First-principles data

Compound  Space group  Theory  E_exf per unit area [meV Å⁻²]
2H-TaSe₂  P6₃/mmc  r²SCAN+rVV10  22.63